First-principles data

Crystal  Space group  Functional  Result
MgCaNi2P2  P-3m1  HSE06  unit cell volume 91.18 Å³; number of atoms in the cell 6
Sn<sub>2</sub>Tl<sub>2</sub>S<sub>5</sub>  C2/c  r²SCAN+rVV10  cell volume V 934.6 Å³; number of formula units Z 4
ZrAgSn  Pnma  r²SCAN  unit cell volume 249.6 Å³; number of atoms in the cell 12
InPb3  Fm-3m  PBE  unit cell volume 497.2 Å³; number of atoms in the cell 16